Calculations on AlSiO<sub>3</sub> (space group P-31m, #162) ((0001)-plane biaxial strain: +1.5%) with GGA-PBEsol yield a hole conductivity effective mass (directional harmonic mean) of 0.815 m_0, an E<sub>strained</sub> − E<sub>unstrained</sub> of 5.745 meV/atom and a ⟨σ<sub>∥</sub>⟩ (tension positive) of 5.850 GPa. Calculations on KNaCu<sub>2</sub>TeSe (space group C2/m, #12) with GGA-PBEsol (remark: doubtful: the gap is so narrow that the bands may be inverted) yield a hole conductivity effective mass (directional harmonic mean) of 0.121 m_0. Calculations on Rb<sub>2</sub>ZnCdOSe<sub>2</sub> (space group Cm, #8) with r²SCAN yield a hole conductivity effective mass (directional harmonic mean) of 0.669 m_0, a highest Γ-point phonon frequency of the simulation cell of 620.4 cm^-1 and an energy of mixing ΔE<sub>mix</sub> (reference states: Rb<sub>2</sub>Cd<sub>2</sub>OSe<sub>2</sub> and Rb<sub>2</sub>Zn<sub>2</sub>OSe<sub>2</sub>, both in space group C2/m) of 8.337 meV/atom. With LDA, we obtain for K2Ga2As3 (space group P21/c) (+1.5% uniaxial strain along [100]) a hole conductivity effective mass (directional harmonic mean) of 0.332 m_0. Calculations on Mn4Si7 (space group P-4c2) (-0.8% uniaxial strain along [001]) with HSE06 (remark: doubtful) yield a hole conductivity effective mass (directional harmonic mean) of 1.829 m_0. With rev-vdW-DF2, we obtain for Hf<sub>2</sub>ZrS<sub>3</sub>Se<sub>3</sub> (space group Cm, #8) a hole conductivity effective mass (directional harmonic mean) of 0.263 m_0 and an energy of mixing ΔE<sub>mix</sub> (reference states: HfSSe and ZrSSe, both in space group Cm) of -0.561 meV/atom. With GGA-PBEsol, we obtain for Ca3SeTe2 (space group P-3m1) (on the lattice of Ca3STe2) a hole conductivity effective mass (directional harmonic mean) of 0.320 m_0, a Voigt–Reuss–Hill shear modulus of 30.56 GPa, a modulus of elasticity (Hill average) of 76.51 GPa, an elastic modulus C<sub>11</sub> of 89.35 GPa and an elastic modulus C<sub>12</sub> of 27.40 GPa. With GGA-PBEsol, we obtain for Ga<sub>2</sub>Al<sub>5</sub>P<sub>7</sub> (space group Imm2, #44) a hole conductivity effective mass (directional harmonic mean) of 0.364 m_0, a Voigt–Reuss–Hill shear modulus of 47.56 GPa, a modulus of elasticity (Hill average) of 120.6 GPa, a Hill-averaged Poisson ratio of 0.267, an empirically predicted hardness H<sub>V</sub> of 7.182 GPa and an aggregate compressional wave velocity V<sub>P</sub> of 7.237 km s⁻¹. With TASK, we obtain for lithium scandate (space group R-3m, #166) a hole conductivity effective mass (directional harmonic mean) of 1.245 m_0. With GAM, we obtain for TiSn<sub>3</sub>S<sub>8</sub> (space group R-3m, #166) (remark: doubtful) a hole conductivity effective mass (directional harmonic mean) of 1.734 m_0. With rVV10, we obtain for a two-dimensional crystal of SnTeS<sub>4</sub> (space group C2/m, #12) (N = 5 layers) (remark: doubtful) a hole conductivity effective mass (directional harmonic mean) of 0.595 m_0. Calculations on MgBe<sub>3</sub>H<sub>4</sub>F<sub>4</sub> (space group C2, #5) with r2SCAN+D3(BJ)-ATM yield a hole conductivity effective mass (directional harmonic mean) of 4.097 m_0. Calculations on Ca<sub>5</sub>P<sub>8</sub> (space group C2/m, #12) ((001)-plane biaxial strain: +2%) with LDA yield a hole conductivity effective mass (directional harmonic mean) of 0.669 m_0. Calculations on MgCd<sub>2</sub>ZnSe<sub>4</sub> (space group Amm2, #38) with r²SCAN yield a hole conductivity effective mass (directional harmonic mean) of 0.322 m_0. Calculations on nitronium nitrate (dinitrogen pentoxide) with rev-vdW-DF2 (remark: doubtful) yield a hole conductivity effective mass (directional harmonic mean) of 3.119 m_0. Calculations on P<sub>4</sub>SO<sub>6</sub> (space group P2<sub>1</sub>/c, #14) (under 1 GPa) with r2SCAN+rVV10 yield a hole conductivity effective mass (directional harmonic mean) of 0.837 m_0.